1. Ca2PtAuP2 in #187, +4.5% (001) biaxial strain: SevenNet-0 (machine-learned potential) lowest optical phonon frequency at Γ (imaginary shown as negative) 24.77 1/cm